DFT results

With DFT (r2SCAN), we obtain for hexagonal PdNi2Co15 [P-62m] a cell volume (Z = 1) of 196.4 Å³. Calculations on orthorhombic NiSrO2 [Cmcm] with r2SCAN+U yield a cell volume of 221.1 Å³ and a number of formula units Z of 4. With r2SCAN+rVV10, we obtain for monoclinic SnSe3 [C2/m] a volume of the conventional unit cell (Z = 4) of 429.0 Å³. Calculations on rhombohedral BiNa2RbCl6 [R3] with r2SCAN+rVV10 yield a unit cell volume (hexagonal axes, Z = 3) of 857.7 Å³. With SOGGA11, we obtain for NbV2W9 [Immm] a unit cell volume (24 atoms) of 381.7 Å³ and a volume per atom of 15.90 Å³. With SCAN, we obtain for tetragonal SnPbSe2 [P4/mmm] a unit-cell volume (4 atoms) of 112.7 Å³. Calculations on monoclinic SrZrAs2O8 [C2/m] with DFT (r2SCAN) yield a unit cell volume of 359.8 Å³, a number of formula units Z of 2 and a volume per atom of 14.99 Å³. Calculations on tetragonal Cd2SiTe4 [I-42m] with GAM yield a cell volume V (Z = 2) of 530.5 Å³. Calculations on trigonal Ni7Li2 [P-31m] with DFT (r2SCAN) yield a unit-cell volume of 95.58 Å³, a number of formula units Z of 1 and a volume per atom of 10.62 Å³. With PBEsol+D3(BJ), we obtain for rhombohedral calcium thioaluminate [R-3m] a volume of the conventional unit cell (hexagonal axes, Z = 3) of 445.2 Å³. Calculations on tetragonal GaCo4Mn3 [I4/mmm] with DFT (r2SCAN) yield a unit cell volume of 182.9 Å³, a number of atoms in the cell of 16 and a volume per atom of 11.43 Å³. With PET-MAD-S 1.6 (machine-learned potential), we obtain for Li2ZnGeSe4 [Pc] a volume of the conventional unit cell (Z = 2) of 376.1 Å³ and a volume per atom of 23.51 Å³. Calculations on tetragonal CaSrF4 [I4_1/amd] with r2SCANh yield a unit cell volume of 353.0 Å³ and a number of atoms in the cell of 24. Calculations on trigonal Sn2CuAg [P3m1] with DFT-PBE yield a unit cell volume (Z = 3) of 258.4 Å³. With DFT-PBE, we obtain for tetragonal Ni2Dy5Sb [I4/mcm] a unit cell volume (Z = 4) of 776.0 Å³. With r2SCAN+rVV10, we obtain for trigonal GaCoMoC [P-3m1] a unit cell volume (8 atoms) of 92.94 Å³. Calculations on hexagonal Al3MnTiZr2 [P6mm] with DFT (r2SCAN) (remark: doubtful) yield a conventional cell volume (Z = 1) of 123.6 Å³. With PET-OMat-S (machine-learned potential), we obtain for orthorhombic Sn3Ag12Sb [Pmm2] a cell volume V (Z = 1) of 312.8 Å³ and a volume per atom of 19.55 Å³. With r2SCAN+rVV10, we obtain for Eu2I3Br [Pmc21] a unit cell volume of 413.9 Å³ and a number of formula units Z of 2. Calculations on tetragonal CdNa4OF4 [I4/mmm] with DFT (r2SCAN) yield a unit cell volume of 246.8 Å³ and a number of formula units Z of 2. With DFT-PBEsol, we obtain for hexagonal Mn4TaSc [P-6m2] a unit cell volume of 155.2 Å³, a number of formula units Z of 2 and a volume per atom of 12.93 Å³. Calculations on monoclinic Pb4Au2Sr3 [C2/m] with MACE-MPA-0 (machine-learned potential) yield a unit cell volume (Z = 2) of 563.1 Å³. With DFT (r2SCAN), we obtain for tetragonal Pb3Zn2Te5 [I-4m2] a cell volume (20 atoms) of 775.9 Å³. Calculations on monoclinic HgPdTl2Cl6 [C2/m] with DFT (r2SCAN) yield a volume of the unit cell of 580.1 Å³, a number of formula units Z of 2 and a volume per atom of 29.01 Å³. Calculations on tetragonal ReFeNb10 [I4/mmm] with DFT-PBEsol yield a cell volume of 399.5 Å³ and a number of atoms in the cell of 24. Calculations on ScCo2B [Fm-3m] with DFT-PBE yield a unit cell volume (Z = 4) of 174.9 Å³. With PBE+D3, we obtain for trigonal ZnCdTe2 [P3m1] a volume of the unit cell of 127.5 Å³ and a number of atoms in the cell of 4. With DFT-PBEsol, we obtain for monoclinic Sn5In3Pd6 [Cm] a unit cell volume of 577.0 Å³ and a number of formula units Z of 2. Calculations on trigonal elemental selenium [P3_121] with r2SCAN+D3(BJ) (remark: doubtful: it relaxed to a cell whose proportions differ from the given one's by over 8%) yield a cell volume V of 80.42 Å³ and a number of atoms in the cell of 3. Calculations on cubic SrRuO3 [Pm-3m] with PET-OMat-S (machine-learned potential) yield a unit cell volume (Z = 1) of 62.56 Å³. Calculations on triclinic SnZnNa2 [P1] with DFT (r2SCAN) yield a unit cell volume of 323.3 Å³ and a number of atoms in the cell of 12. With DFT-PBEsol, we obtain for trigonal RhNiCsCl6 [P-31m] a cell volume of 506.7 Å³ and a number of atoms in the cell of 18.